Ag2 Cl6 Zr1 (space group R$\bar{3}$, no. 148) by PET-MAD-S 1.6+D3(BJ) (machine-learned potential) → lowest optical phonon frequency at Γ (imaginary shown as negative) 37.36 cm-1
Cs4 Np3 O12 Rb1 (space group Immm, no. 71) by DFT-r2SCAN → energy above the hull (EAH) 19 meV per atom, cohesive energy E$_{c}$ 5.20 eV atom⁻¹, theoretical density 6.82 g/cm3, formation energy per atom including spin-orbit coupling -2.695 eV atom⁻¹
Pnnm OsAs2(010) on R3m Sb2TeSe2(0001) by r²SCAN+rVV10 → W$_{sep}$ 0.439 J/m2, shortest nearest-neighbour distance across the interface 2.67 angstrom
Ti5Pd2NiSi8 (space group Pm), +2% biaxial strain in the (001) plane, other dimensions held by DFT-r2SCAN → mean distance to the closest neighbouring atom 2.481 angstrom, d$_{min}$(Ni–first shell) 2.449 angstrom, longest Ni–neighbour distance in the first coordination sphere 2.533 angstrom
Cl2 Ni1 O6 (space group Pa$\bar{3}$, no. 205) by r²SCAN+U → formation energy -0.3 eV atom⁻¹
RuFeSi (space group Cmcm) by TM (remark: doubtful: it includes the strain energy of another functional's geometry) → formation energy -0.5 eV atom⁻¹
AgZn3GaS5 (space group P1), Zn vacancy, site 1a at 0.01 0.79 0.41, in the growth that favours it most by r²SCAN with HSE06 band edges (remark: further charges may be stable) → ΔH$_{f}$ (E$_{F}$ = E$_{VBM}$ + E$_{g}$/2) 0.77 eV
Cs1 Se3 Te1 (space group P2$_{1}$/c, no. 14) by r²SCAN+rVV10 → V$_{zz}$(Cs) 2.59 ×10²¹ V/m², Cs quadrupolar asymmetry parameter η$_{Q}$ 0.11, Cs quadrupolar coupling constant C$_{Q}$ (absolute value) 0.215 MHz, highest zero-field quadrupole resonance frequency of the Cs nuclei 0.046 MHz, V$_{zz}$(Te) -99.9 ×10²¹ V/m², Te quadrupolar asymmetry parameter η$_{Q}$ 0.09
MgCrO4 (space group Cmcm), interstitial O by DFT-HSE06 → double donor level (+2/+1) above E$_{v}$ 0.08 eV, double donor level (+2/+1) below E$_{c}$ 3.71 eV, donor level (+1/0) above E$_{v}$ 1.17 eV, donor level (+1/0) below E$_{c}$ 2.61 eV
orthorhombic BeSiN$_{2}$ by DFT-r2SCAN → specific heat c at T = 300 K 0.785 kJ/(kg K)
Mn4 Nb5 W1 (space group P4/mmm, no. 123) by DFT-PBEsol → near-Fermi-level density of states (DOS, window half-width ≈ 0.2 eV) 0.613 states/eV per atom
Ag1 F6 K2 Mg1 (space group P4/mmm, no. 123) by r²SCAN shifted to the HSE06 gap → n$_{o}$(589 nm) 4.53, n$_{c}$(589 nm) 1.47
CaPtAl11 (space group C2/m) by DFT-r2SCAN → interband part of Im ε(ω) at a photon energy of 3 eV 13, interband part of Im ε(ω) at a photon energy of 5 eV 4.1
K3La2HoTe6 (space group C2/m) by r²SCAN+rVV10 → electron density-of-states effective mass 1.4 mₑ, electron effective density of states (Nc) at 300 K 4.3e+19 cm⁻³, energy separation to the next conduction band 0.14 eV, effective hole mass 0.71 mₑ, effective hole mass for density of states calculations 1.2 mₑ, N$_{V}$ (300 K) 3.4e+19 cm⁻³
Mo1 Ni4 P1 (space group P2$_{1}$/m, no. 11) by DFT-r2SCAN (remark: the magnetic order is undecided) → largest site-resolved magnetic moment 0.81 μB, saturation magnetization 0.25 T, magnitude of the spin polarization at the Fermi level 40 %, ferromagnetic stabilization energy relative to the lowest competing magnetic order 0.0 meV per magnetic atom
Al2 Ru1 W1 (space group Ama2, no. 40), in the WRuIr$_{2}$ lattice by HSE03+SOC → calculated energy band gap 0.0 eV
Co1 Fe6 Ge1 (space group R$\bar{3}$m, no. 166) by DFT-r2SCAN → average volume per atom 12 A^3/atom
C$_{14}$H$_{28}$N$_{12}$O$_{10}$ (space group P$\bar{1}$, no. 2) by r²SCAN+rVV10 → effective hole mass along a direction tilted 17° from the normal to the a–b plane 4.0 mₑ, valence-band hole effective mass at an angle of 17° to a 11 mₑ
TlSe-type InGaSe$_{2}$ (space group I4/mcm, no. 140) by r²SCAN+rVV10 → optical absorption per unit volume of a small spherical particle in water between 400 and 700 nm 8.2 μm²/μm³, optical absorption per unit volume of a small spherical particle in water between 700 and 1350 nm 4.3 μm²/μm³
Co1 Fe2 Pd1 Pt4 (space group P4mm, no. 99) by DFT-r2SCAN → saturation magnetization 1.05 T, Fermi-level spin polarization -54 %
tetragonal scheelite BiVO$_{4}$ by DFT-r2SCAN → elastic shear modulus 46.9 GPa, Young's modulus E 127 GPa, Poisson coefficient 0.35, theoretical density 7.06 g/cm3, bulk modulus 138 GPa, universal anisotropy factor A$_{U}$ 0.71 [experimental value: BiVO4 (C2/c): bulk modulus 150 GPa; BiVO4 (pucherite, Pbcn): density 6.57 g/cm³]
Mg2 Mn1 O6 V1 (space group P1, no. 1) by r²SCAN+U and HSE06 → effective e$_{33}$ along the optimum direction 2.82 C m⁻², longitudinal d$_{max}$ 13.4 pC/N, maximum shear piezoelectric response d$_{shear}$ 24.5 pC/N, magnitude of the hydrostatic piezoelectric coefficient d$_{h}$ 9.7 pC/N, largest longitudinal open-circuit electric field per unit uniaxial stress 59.6 mV m/N, highest electromechanical coupling constant K² (thickness mode) 14.0 %
Ag3 B1 S3 (space group C2/c, no. 15) by DFT-r2SCAN → calculated smallest direct gap 1.70 eV
Au1 Pt2 Ti1 (space group Pmmn, no. 59) by DFT-r2SCAN → density of electronic states at ε$_{F}$ 0.39 per eV per atom